Computed values

crystal	case	method	remark	hole mobility at 300 K (along c) [cm²/(V s)]
rhombohedral Al4C3	P = 8 GPa	PBEsol on HSE06 bands + spin-orbit coupling	doubtful	10.36